DFT results

According to r2SCAN meta-GGA, ordered SrZr0.2Ti0.8O3 (space group Cmmm) has a splitting of the top two valence bands of 0.00 eV. According to r2SCAN meta-GGA, ClFrO4 (space group P42/nmc) has a splitting of the top two valence bands of 0.00 eV. According to r2SCAN meta-GGA, Cs2Bi2Al2O7 (space group P-3m1) has a splitting of the top two valence bands of 0.00 eV. According to r2SCAN meta-GGA, KNb3O8 (space group Pmmn) has a splitting of the top two valence bands of 0.00 eV. At the r2SCAN meta-GGA level, AcFSe (space group P63/mmc) shows a splitting of the top two valence bands of 0.00 eV. At the r2SCAN meta-GGA level, Al2B28Zn (space group P1) shows a splitting of the top two valence bands of 0.03 eV. According to r2SCAN meta-GGA, BaO2 (space group Pnma) has a splitting of the top two valence bands of 0.00 eV. According to r²SCAN+rVV10, CaBi2Te4 (space group R-3m) has a splitting of the top two valence bands of 0.47 eV. At the r2SCAN meta-GGA level, warwickite-type BGaMgO4 shows a splitting of the top two valence bands of 0.00 eV. According to r2SCAN meta-GGA, AgO2Pt (space group P2/m) has a splitting of the top two valence bands of 0.20 eV. According to r2SCAN meta-GGA, F8MgY2 (space group C2/m) has a splitting of the top two valence bands of 0.11 eV. According to r2SCAN meta-GGA, LaAgOTe (space group P4/nmm) has a splitting of the top two valence bands of 0.00 eV. At the r2SCAN meta-GGA level, Ga2P4Sr3 (space group C2/c) shows a splitting of the top two valence bands of 0.31 eV. At the r2SCAN meta-GGA level, K2Sc2HfS6 (space group C2/m) shows a splitting of the top two valence bands of 0.00 eV. At the r²SCAN+rVV10 level, Br6Fr2Pd (space group Fm-3m) shows a splitting of the top two valence bands of 0.00 eV. At the r2SCAN meta-GGA level, Ca3P6Th2Zr (space group C2/m) shows a splitting of the top two valence bands of 0.00 eV. According to r2SCAN meta-GGA, InS5Sr2Y (space group Cmc21) has a splitting of the top two valence bands of 0.02 eV. According to r2SCAN meta-GGA, KO6ScSe2 (space group P63mc) has a splitting of the top two valence bands of 0.12 eV. According to r²SCAN+rVV10, C11H17N5S2 (space group P-1) has a splitting of the top two valence bands of 0.00 eV. According to r²SCAN+rVV10, Ba2CdI2S2 (space group I4/mmm) has a splitting of the top two valence bands of 1.24 eV. At the r2SCAN meta-GGA level, Na3O8P2Sc (space group C2/m) shows a splitting of the top two valence bands of 0.29 eV. According to r2SCAN meta-GGA, K2(SH)(SeH) (space group Pm) has a splitting of the top two valence bands of 0.00 eV. According to r²SCAN+rVV10, K2MgBr2Cl2 (space group I4/mmm) has a splitting of the top two valence bands of 0.00 eV. According to r²SCAN+rVV10, InSe2Y (space group R3m) has a splitting of the top two valence bands of 1.27 eV.